Simulation summary

Crystal, Space group, Theory, Bulk modulus (K) [GPa]
tetragonal Ba4Cu2HgO10Tl2, No. 139, r²SCAN, 75.8
tetragonal RuSi2TiY2, No. 115, r²SCAN, 105
orthorhombic BO6Sc3, No. 36, r²SCAN, 171
VCoCuAl, F-43m, r²SCAN, 166